Simulation summary

CaAlSiN₃ [Cc] was studied in HSEsol, where its enthalpy of formation equals -1.50 eV atom⁻¹.